First-principles data

r2SCAN+rVV10 with HSE06 band edges run on F-43m AlSb(110) on Pnma LaLuO3(001) finished: valence offset (film less substrate) = 3.22 eV, conduction offset (film less substrate) = -1.78 eV
r2SCAN+rVV10 with HSE06 band edges run on GeS (001) deposited on InSb (110) finished: valence offset (film less substrate) = -0.30 eV, conduction offset (film less substrate) = 1.30 eV
r2SCAN+rVV10 with HSE06 band edges run on AgInSe2 (101) deposited on GeSb2Te4 (0001) finished: valence offset (film less substrate) = -0.931 eV, conduction offset (film less substrate) = -0.276 eV
r2SCAN+rVV10 with HSE06 band edges run on CdP2 (100) deposited on rhombohedral Al2O3 (11-23) finished: valence offset (film less substrate) = 2.99 eV, conduction offset (film less substrate) = -3.09 eV
r2SCAN+rVV10 with HSE06 band edges run on SiGe (110) deposited on RuSi (110) finished: valence offset (film less substrate) = 0.00 eV, conduction offset (film less substrate) = 0.32 eV
r2SCAN+rVV10 with HSE06 band edges run on C2/c LaNbO4(010) on I41/amd HfSiO4(110) finished: valence offset (film less substrate) = 0.84 eV, conduction offset (film less substrate) = -1.19 eV
r2SCAN+rVV10 with HSE06 band edges run on Ba3V2O8 (01-12) deposited on orthorhombic SrZrO3 (001) finished: valence offset (film less substrate) = -0.43 eV, conduction offset (film less substrate) = -0.39 eV
r2SCAN+rVV10 with HSE06 band edges run on I41/amd YPO4(100) on P-3m1 La2O3(01-11) finished: valence offset (film less substrate) = -1.73 eV, conduction offset (film less substrate) = 0.869 eV
r2SCAN+rVV10 with HSE06 band edges run on ZnSnAs2 (101) deposited on CdGeAs2 (101), fit 2 (remark: not checked against measurements) finished: valence offset (film less substrate) = 0.01 eV, conduction offset (film less substrate) = 0.20 eV
HSE06 hybrid DFT run on Ge (110) deposited on SiGe (110) (remark: not checked against measurements) finished: valence offset (film less substrate) = 0.39 eV, conduction offset (film less substrate) = 0.08 eV
r2SCAN+rVV10 with HSE06 band edges run on monoclinic BiVO4 (010) deposited on Ge2Sb2Te5 (0001) finished: valence offset (film less substrate) = -2.80 eV
r2SCAN+rVV10 with HSE06 band edges run on P-421m AgYTe2(100) on Pnma SnSe(100) finished: valence offset (film less substrate) = -1.08 eV, conduction offset (film less substrate) = -0.628 eV
r2SCAN+rVV10 with HSE06 band edges run on LiZnP (110) deposited on Cu2ZnGeSe4 (001) finished: valence offset (film less substrate) = 0.322 eV, conduction offset (film less substrate) = 1.38 eV
r2SCAN+rVV10 with HSE06 band edges run on Pa-3 SrN2O6(111) on R-3m Bi2Se3(0001) finished: valence offset (film less substrate) = -3.80 eV, conduction offset (film less substrate) = 1.76 eV
r2SCAN+rVV10 with HSE06 band edges run on KCl (110) deposited on MgGeAs2 (100), fit 3 finished: valence offset (film less substrate) = -3.60 eV, conduction offset (film less substrate) = 1.48 eV
r2SCAN+rVV10 with HSE06 band edges run on Sr2NBr (10-14) deposited on MoSe2 (0001), fit 2 finished: valence offset (film less substrate) = 0.483 eV, conduction offset (film less substrate) = 1.96 eV
r2SCAN+rVV10 with HSE06 band edges run on CaHCl (001) deposited on Ba2SnO4 (001) finished: valence offset (film less substrate) = -2.35 eV, conduction offset (film less substrate) = -1.84 eV
r2SCAN+rVV10 with HSE06 band edges run on R-3m KLuS2(10-14) on Fd-3m Si(100), fit 3 finished: valence offset (film less substrate) = -1.37 eV, conduction offset (film less substrate) = 0.795 eV
r2SCAN+rVV10 with HSE06 band edges run on Rb2HgO2 (110) deposited on BiNbO4 (010) finished: valence offset (film less substrate) = 0.243 eV, conduction offset (film less substrate) = -0.505 eV
r2SCAN+rVV10 with HSE06 band edges run on Ca2Si (001) deposited on Ca2Ge (001) finished: valence offset (film less substrate) = -0.110 eV, conduction offset (film less substrate) = -0.128 eV
r2SCAN+rVV10 with HSE06 band edges run on AlInP2 (100) [zincblende (110)] deposited on BaZnO2 (01-12) finished: valence offset (film less substrate) = 1.21 eV, conduction offset (film less substrate) = -0.586 eV
r2SCAN+rVV10 with HSE06 band edges run on AlGa3N4 (010) [wurtzite (11-20)] deposited on AlGaN2 (100) [wurtzite (11-20)] finished: valence offset (film less substrate) = 0.272 eV, conduction offset (film less substrate) = -0.384 eV
r2SCAN+rVV10 with HSE06 band edges run on CaO2 (001) deposited on KInTe2 (211) finished: valence offset (film less substrate) = -1.47 eV, conduction offset (film less substrate) = 2.03 eV
r2SCAN+rVV10 with HSE06 band edges run on R-3 ZnSnF6(01-12) on Ia-3 Ho2O3(100) (remark: 4f levels left out) finished: valence offset (film less substrate) = -3.48 eV, conduction offset (film less substrate) = -2.69 eV